PBEsol run on wurtzite cadmium monosulfide, (10-10) surface, 7.1 Å film finished: specific surface energy = 0.4 J m-2
SevenNet-l3i5 (machine-learned potential) run on CoAuSi2 [Pmn21, No. 31], (010) surface, 5.5 Å film finished: specific surface energy = 0.8 J m-2
PBEsol run on CSi3 [P3m1, No. 156], (11-20) surface, 5.0 Å film finished: specific surface energy = 1.0 J m-2
PBEsol run on HfTiN2 [P4/mmm, No. 123], (110) surface, 4.4 Å film finished: specific surface energy = 1.6 J m-2